Simulation summary

HSE06 run on Ga2AlPSe3 (Cm) finished: calculated bandgap energy = 1.59 eV